compound, space group, case, method, remark, result
LuBaGe₄N₇, "P6₃mc, no. 186", -, r2SCAN, -, ⟨V_Bader⟩(Ba) 23.3 Å³; ⟨V_Bader⟩(Lu) 11.9 Å³; ⟨V_Bader⟩(Ge) 8.9 Å³; ⟨V_Bader⟩(N) 14.5 Å³
RbTlMnBr₄ (rubidium thallium manganese bromide), "P2₁/m, no. 11", -, r²SCAN+U+rVV10, -, Curie–Weiss θ -5.1 K
Ni₂Mn₃CrP₆O₂₄, "P1, no. 1", -, r²SCAN+U, -, Vzz(Cr) 1.13 ×10²¹ V/m²; chromium electric field gradient (EFG) asymmetry parameter 0.85; modulus of the chromium nuclear quadrupole coupling e²Qq/h 4.10 MHz; Cr NQR frequency ν_NQR (highest line) 2.28 MHz
sarcopside-type Ni₃P₂O₈, -, -, r²SCAN+U shifted to the HSE06 gap, -, energy at which direct absorption first reaches 1 per micrometre 5.38 eV; calculated blueshift of the absorption onset from the bandgap 0.23 eV; energy at which direct absorption first reaches 10 per micrometre 5.64 eV; optical absorption coefficient for vertical transitions at a wavelength of 589 nm 0.00 per μm; theoretical maximum power conversion efficiency of a 0.5 μm thick solar cell from direct absorption 0.0 %
Sr₂RuAlO₆ (strontium ruthenium aluminum oxide), "Fm3̄m, no. 225", -, HSE06, not the ground state, atomic volume 11 Å^3/atom
Sc2OSe2, C2/m, -, r2SCAN, -, E_hull 44 meV atom⁻¹; crystal binding energy relative to isolated atoms 5.75 eV per atom; density 4.32 g/cm3
ordered Hf₀.₂₅Zr₀.₇₅N, "Pm3̄m, no. 221", spin-orbit: if heavy, "Ziman's formula (on r²SCAN's electron-phonon coupling, with PBEsol's spin-orbit correction)", -, "phonon-limited TCR at 300 K (r2SCAN, including any SOC correction) 0.417 % per K"
"antifluorite K₂S(110) grown on quartz-type AlAsO₄(011̄2), coincidence cell 2", -, -, r²SCAN+rVV10, -, interfacial work of separation 1.12 J/m²; shortest nearest-neighbor distance across the interface 2.18 angstrom; interfacial dipole -3.94 eV
A15 AlMo₃, "Pm3̄n, no. 223", -, rVV10, -, electronic density of states near the Fermi level (within about 0.4 eV) 0.482 states/eV per atom
hexagonal GaInO₃, -, "gallium-on-indium antisite defect (Ga_In), in the growth environment that most promotes this defect", r²SCAN with HSE06 band edges, -, formation energy at the VBM for charge state 0 0.34 eV
Ni₃RhSe₆ (nickel rhodium selenide), "R3, no. 146", -, r2SCAN, -, ⟨V_Bader⟩(Ni) 10.9 Å³; ⟨V_Bader⟩(Rh) 15.5 Å³; ⟨V_Bader⟩(Se) 21.8 Å³
HgH₂SCl₂, "Cmc2₁, no. 36", -, r²SCAN+rVV10, -, electron density-of-states effective mass 0.52 m_0; effective density of states in the conduction band at 300 K 9.5e+18 cm^-3; energy separation to the next conduction band 0.81 eV; effective mass (holes) 3.5 m_0; valence band DOS mass 3.5 m_0; VB effective density of states at 300 K 1.7e+20 cm^-3